DFT results

Crystal  Space group  Method  Result
orthorhombic CoMgBO4  Pnma, no. 62  DFT-r2SCAN  shortest B–O distance 1.46 Å; shortest Co–O distance 1.88 Å; shortest Mg–O distance 2.02 Å
F-43m CdTe(110) on I-42m Cu2HgGeS4(110)  -  r²SCAN+rVV10 with HSE06 band edges  valence band step from the substrate to the film 0.14 eV; conduction band step from the substrate to the film 0.35 eV
KLi6RhO6  R-3m  DFT-r2SCAN  real part of the relative permittivity at 633 nm 3.8; imaginary dielectric function ε2(633 nm) 5.2
hexagonal Ni4Hf3Si2  P-62m, no. 189  DFT-r2SCAN  Hf 5d projected DOS at the Fermi level (states/eV per Hf atom) 0.77; Ni 3d projected DOS at the Fermi level (states/eV per Ni atom) 0.93; Si 3p projected DOS at the Fermi level (states/eV per Si atom) 0.41
CoRuIr  Imm2  DFT-r2SCAN  atomic volume 12.9 Å3/atom
rhombohedral Al5P3Sb2  R3m, no. 160  DFT-r2SCAN  density 3.280 g/cm3; average nearest-neighbour interatomic distance 2.443 Å; unit cell dimension a 4.065 Å; c-axis length 50.04 Å; Al-site bond length averaged over the 4 nearest neighbours 2.497 Å
orthorhombic Cd3SrO4  Cmmm, no. 65  DFT-r2SCAN  B0 130 GPa
rhombohedral IrLa3O6  R-3, no. 148  DFT-HSE06  computed band gap 3.40 eV